Calculated properties

* potassium lutetium telluride KLuTe$_2$ (space group No. 194): HSE cell volume V 278.6 Å³, number of formula units Z 2
* SbAlPAs (space group No. 109): PET-MAD-S 1.6 (machine-learned potential) cell volume 324.2 Å³, number of atoms in the cell 16
* Nb4V (space group I4/m): r²SCAN unit cell volume 171.1 Å³, number of formula units Z 2
* Mg$_4$La$_4$CdAg$_3$In$_4$ (space group No. 215): GAM cell volume 423.7 Å³, number of atoms in the cell 16, volume per atom 26.48 Å³
* hafnium nitride Hf$_4$N$_5$ (space group No. 166): r²SCAN unit cell volume (hexagonal axes, Z = 3) 322.4 Å³
* trinickel silicide (space group No. 221): r²SCAN unit-cell volume 41.64 Å³, number of atoms in the cell 4
* MgGa$_2$Se$_3$Te (space group No. 5): PET-OMat-S (machine-learned potential) unit cell volume (28 atoms) 787.4 Å³
* Cu2CdGeSeS3 (space group Cm, #8): r²SCAN unit cell volume (Z = 2) 329.1 Å³, volume per atom 20.57 Å³